DFT results

1. ZnFe2CrO6 (space group R3): MACE-MPA-0 (machine-learned potential) volume of the unit cell (hexagonal axes) 315.2 Å³, number of atoms in the cell 30, volume per atom 10.51 Å³
2. Sb$_4$As$_2$Se$_3$ (space group P-3m1): r²SCAN+rVV10 volume of the unit cell (Z = 1) 243.3 Å³, volume per atom 27.03 Å³
3. Ba$_2$RuBiO$_6$ (space group Fm-3m): HSE06 (remark: not the ground state) volume of the unit cell 606.0 Å³, number of formula units Z 4
4. ordered In$_{0.5}$Al$_{0.25}$Ga$_{0.25}$P$_{0.5}$As$_{0.5}$ (space group Fmm2): optB88-vdW volume of the unit cell (32 atoms) 794.5 Å³
5. KBa$_4$Zn$_2$Al$_3$Bi (space group P-6m2): PBEsol volume of the unit cell 335.1 Å³, number of formula units Z 1
6. Sr$_3$Mn$_2$NiO$_9$ (space group P-3m1): r²SCAN volume of the unit cell (15 atoms) 164.5 Å³
7. MgCd$_3$Sn$_2$O$_8$ (space group R-3m): PET-OMat-S+D3(BJ) (machine-learned potential) volume of the unit cell (hexagonal axes) 567.9 Å³, number of formula units Z 3
8. MnFe$_5$B$_3$ (space group Cmcm): r²SCAN volume of the unit cell 338.4 Å³, number of atoms in the cell 36
9. Nb$_2$Mo$_2$S$_3$Se$_5$ (space group Cm): r²SCAN+rVV10 volume of the unit cell 487.5 Å³, number of formula units Z 2, volume per atom 20.31 Å³
10. EuGe2P2 (space group R-3m): rev-vdW-DF2 volume of the unit cell (hexagonal axes) 320.4 Å³, number of atoms in the cell 15, volume per atom 21.36 Å³
11. La$_6$Ag$_2$Zn (space group P-3m1): PET-MAD-S 1.6 (machine-learned potential) volume of the unit cell (Z = 1) 267.5 Å³
12. Mn$_4$Os$_2$O$_9$ (space group P-3c1): r²SCAN+U volume of the unit cell 337.8 Å³, number of formula units Z 2
13. LaCu$_2$B$_2$C (space group I4/mmm): r²SCAN+SOC volume of the unit cell 150.8 Å³, number of atoms in the cell 12, volume per atom 12.56 Å³
14. MoVTe$_4$ (space group P-6m2): rVV10 volume of the unit cell (Z = 1) 159.6 Å³
15. NdThCo$_4$ (space group Pmmm): r²SCAN volume of the unit cell 112.7 Å³, number of formula units Z 1
16. VP2O7 (space group Pbca): r²SCAN+U volume of the unit cell 524.8 Å³, number of formula units Z 4
17. orthorhombic KClO$_4$: r²SCANh volume of the unit cell 356.9 Å³, number of formula units Z 4, volume per atom 14.87 Å³
18. 3R-WS$_2$: PBE+D3(BJ) volume of the unit cell (hexagonal axes) 156.3 Å³, number of atoms in the cell 9
19. Gd2MoO6 (space group I-42m): r²SCAN volume of the unit cell (Z = 2) 265.5 Å³
20. Sr2Pd2ZnGa (space group Ibam): r²SCAN volume of the unit cell (24 atoms) 573.6 Å³
21. Ir$_2$WTe$_6$ (space group Cm): r²SCAN+rVV10 volume of the unit cell 456.1 Å³, number of formula units Z 2, volume per atom 25.34 Å³
22. SmMn$_2$Sn$_2$ (space group I4/mmm): HSE06 volume of the unit cell 256.5 Å³, number of formula units Z 2
23. TaNb$_2$Ru$_5$ (space group Pbam): r²SCAN volume of the unit cell (16 atoms) 243.9 Å³, volume per atom 15.24 Å³
24. W$_2$CoB$_2$ (space group Immm): PET-MAD-S 1.6 (machine-learned potential) volume of the unit cell (Z = 2) 101.9 Å³
25. Na$_3$LiCl$_4$ (space group Pm-3m): optB88-vdW volume of the unit cell 166.0 Å³, number of formula units Z 1
26. Y$_2$MoBe$_4$S (space group R-3m): r²SCAN volume of the unit cell (hexagonal axes) 365.8 Å³, number of atoms in the cell 24
27. ordered Zr$_{0.5}$Ti$_{0.5}$O$_2$ (space group Pca2$_1$): r²SCAN volume of the unit cell (24 atoms) 261.8 Å³
28. ScZrPd$_3$ (space group C2/m): r²SCAN volume of the unit cell 347.0 Å³, number of atoms in the cell 20, volume per atom 17.35 Å³
29. TeS$_2$O$_8$ (space group P-1): r²SCAN+rVV10 volume of the unit cell (22 atoms) 286.7 Å³
30. LiCd$_2$GaTe$_4$ (space group I-42m): SevenNet-0 (machine-learned potential) volume of the unit cell 537.3 Å³, number of atoms in the cell 16
31. Sc$_2$CrO$_6$ (space group C2/c): r²SCAN volume of the unit cell 404.3 Å³, number of atoms in the cell 36
32. WMo2TaTe8 (space group Pm): rev-vdW-DF2 volume of the unit cell (Z = 1) 316.4 Å³